First-principles data

Crystal & Symmetry & Case & Functional & Remark & Result \\
\hline
Cu$_2$ZnGeSe$_2$S$_2$ & Pmn2$_1$ & nitrogen atom occupying a selenium lattice site ($\mathrm{N_{Se}}$), at the allowed chemical potentials that minimize its formation energy & r²SCAN with HSE06 band edges & - & ΔE$_f$(q = 0) with the Fermi energy at the VBM 3.12 eV; ΔE$_f$(q = -1) with the Fermi energy at the VBM 3.17 eV \\
PtIn6Ge2O9 & Fm-3m & Eu on In's site, in the growth that favours it most & r²SCAN with HSE06 band edges & - & ΔE$_f$(q = 0) with the Fermi energy at the VBM 1.90 eV; ΔE$_f$(q = -1) with the Fermi energy at the VBM 3.63 eV \\
Pb2(BO3)Br & P321 & N on O's site, in the growth that favours it most & r²SCAN with HSE06 band edges & - & ΔE$_f$(q = +1) with the Fermi energy at the VBM 2.32 eV; ΔE$_f$(q = 0) with the Fermi energy at the VBM 2.80 eV; ΔE$_f$(q = -1) with the Fermi energy at the VBM 4.35 eV \\
BiMg$_2$O$_2$(PO$_4$) & Pnma & hydrogen interstitial ($\mathrm{H_{i}}$), at the allowed chemical potentials that minimize its formation energy & r²SCAN with HSE06 band edges & - & ΔE$_f$(q = +1) with the Fermi energy at the VBM -1.61 eV; ΔE$_f$(q = -1) with the Fermi energy at the VBM 5.66 eV \\
Sr$_2$ZnMoO$_6$ & I4/m & lithium atom occupying a strontium lattice site ($\mathrm{Li_{Sr}}$), at the allowed chemical potentials that minimize its formation energy & r²SCAN with HSE06 band edges & further charges may be stable & ΔE$_f$(q = +1) with the Fermi energy at the VBM 1.70 eV; ΔE$_f$(q = -1) with the Fermi energy at the VBM 3.62 eV \\
HgGa$_4$Sb$_4$Te & R3m & vacant antimony site ($\mathrm{Vac_{Sb}}$), 3a (0, 0, 0.05), allowed μ$_i$ giving the lowest defect ΔH$_f$ & r²SCAN+rVV10 with HSE06 band edges & further charges may be stable & ΔE$_f$(q = +1) with the Fermi energy at the VBM 1.87 eV; ΔE$_f$(q = 0) with the Fermi energy at the VBM 1.75 eV; ΔE$_f$(q = -1) with the Fermi energy at the VBM 1.85 eV; ΔE$_f$(q = -2) with the Fermi energy at the VBM 2.50 eV; ΔE$_f$(q = -3) with the Fermi energy at the VBM 3.46 eV \\
CaSc2S4 & Pnma & Ca on Sc's site, site 4c at 0.06 0.25 0.39, in the growth that favours it most & r²SCAN with HSE06 band edges & further charges may be stable & ΔE$_f$(q = +1) with the Fermi energy at the VBM 1.87 eV; ΔE$_f$(q = 0) with the Fermi energy at the VBM 1.52 eV; ΔE$_f$(q = -1) with the Fermi energy at the VBM 1.63 eV \\
1:2 ordered perovskite Ba$_3$MgNb$_2$O$_9$ & - & nitrogen atom occupying an oxygen lattice site ($\mathrm{N_{O}}$), 3e site at (0.5, 0, 0), most favorable growth conditions for the defect & r²SCAN with HSE06 band edges & - & ΔE$_f$(q = 0) with the Fermi energy at the VBM 2.06 eV; ΔE$_f$(q = -1) with the Fermi energy at the VBM 3.83 eV \\
Na$_2$CuH$_3$ & Cmce & samarium atom occupying a sodium lattice site ($\mathrm{Sm_{Na}}$), 8f site at (0, 0.05, 0.15), in equilibrium with the host's decomposition products & r²SCAN with HSE06 band edges & - & ΔE$_f$(q = +2) with the Fermi energy at the VBM -1.45 eV; ΔE$_f$(q = +1) with the Fermi energy at the VBM 0.34 eV; ΔE$_f$(q = 0) with the Fermi energy at the VBM 2.92 eV; ΔE$_f$(q = -1) with the Fermi energy at the VBM 6.09 eV; ΔE$_f$(q = -2) with the Fermi energy at the VBM 9.73 eV \\
CaSn$_2$F$_6$ & P-1 & antimony atom occupying a tin lattice site ($\mathrm{Sb_{Sn}}$), 2i site at (0.49, 0.24, 0.13), under the growth conditions most favorable for the defect & r²SCAN+rVV10 with HSE06 band edges & further charges may be stable & ΔE$_f$(q = +1) with the Fermi energy at the VBM -1.61 eV; ΔE$_f$(q = 0) with the Fermi energy at the VBM 1.53 eV; ΔE$_f$(q = -1) with the Fermi energy at the VBM 4.58 eV; ΔE$_f$(q = -2) with the Fermi energy at the VBM 7.73 eV; ΔE$_f$(q = -3) with the Fermi energy at the VBM 10.79 eV \\
InAsS$_3$ & Cmc2$_1$ & germanium atom occupying an arsenic lattice site ($\mathrm{Ge_{As}}$), at the allowed chemical potentials that minimize its formation energy & r²SCAN+rVV10 with HSE06 band edges & - & ΔE$_f$(q = +1) with the Fermi energy at the VBM -0.11 eV; ΔE$_f$(q = 0) with the Fermi energy at the VBM 0.63 eV; ΔE$_f$(q = -1) with the Fermi energy at the VBM 1.17 eV \\
SrCuSeF & P4/nmm & bromine atom occupying a selenium lattice site ($\mathrm{Br_{Se}}$), at the allowed chemical potentials that minimize its formation energy & r²SCAN with HSE06 band edges & - & ΔE$_f$(q = +1) with the Fermi energy at the VBM 0.46 eV; ΔE$_f$(q = 0) with the Fermi energy at the VBM 2.85 eV; ΔE$_f$(q = -1) with the Fermi energy at the VBM 4.53 eV \\